{"compound": "SbP4O12", "space_group": "No. 15", "method": "r2SCAN", "unit-cell volume [Å³]": 833.0, "number of formula units Z": 4, "volume per atom [Å³]": 12.25}
{"compound": "YLuAl2O6", "space_group": "I-42m", "method": "PBE", "unit-cell volume (20 atoms) [Å³]": 204.2}
{"compound": "Sr4ZnAu", "space_group": "No. 123", "method": "HSE06", "unit-cell volume (Z = 1) [Å³]": 242.5}
{"compound": "In3AlAs2Sb2", "space_group": "Pmm2", "method": "N12", "unit-cell volume [Å³]": 237.7, "number of formula units Z": 1}